- Al₄O₁₅Sc₂Sr₆ in C2, lithium on the strontium site (Li_Sr), 4c site (0.17, 0.53, 0.5), most favorable growth conditions for this defect: r2SCAN with HSE06 band edges formation energy (charge +1, Fermi level at VBM) 1.76 eV, formation energy (charge 0, Fermi level at VBM) 2.10 eV, formation energy (charge -1, Fermi level at VBM) 3.42 eV
- As₂La in Cc, hydrogen at an interstitial site (Hᵢ), under the most favorable growth conditions for the defect: r2SCAN with HSE06 band edges formation energy (charge +1, Fermi level at VBM) 0.69 eV, formation energy (charge -1, Fermi level at VBM) 2.41 eV